{"compound": "zinc-blende ZnS", "space_group": "F-43m", "system": "+3% biaxial strain in the (001) plane, other dimensions held", "method": "DFT (PBEsol)", "remark": "doubtful", "mean in-plane stress, positive in tension [GPa]": 4.371}
{"compound": "Ce2PdIn8", "space_group": "P4/mmm", "method": "DFT (PBE)", "density [g/cm³]": 7.83, "energy above competing phases [meV/atom]": -13, "cohesive energy [eV/atom]": 3.25, "states at Fermi level [per eV per atom]": 1.19}
{"compound": "D019 Fe3Ga", "space_group": "P63/mmc", "system": "(0001) surface, 4.1 Å film", "method": "DFT (PBEsol)", "surface energy [J/m²]": 2.13}
{"compound": "GaNb2Ti", "space_group": "P42/mmc", "method": "DFT (PBE)", "magnetic moment [μB per atom]": 0.00}
{"compound": "TaSiC2", "space_group": "P3m1", "method": "PET-MAD-S 1.6 (machine-learned potential)", "bulk modulus [GPa]": 211}
{"compound": "Li5Cd2", "space_group": "R-3m", "method": "r2SCAN meta-GGA", "formation energy [eV per atom]": -0.18}
{"compound": "BaAgInP2", "space_group": "I-4m2", "method": "HSE06 hybrid DFT", "calculated band gap [eV]": 0.72}
{"compound": "RbLi2NiF6", "space_group": "P-1", "method": "r2SCAN+U", "remark": "the magnetic order is undecided", "largest atomic moment [μB]": 1.74, "magnetisation [T]": 0.09, "lead of parallel spins over the best other order [meV per magnetic atom]": 0.0}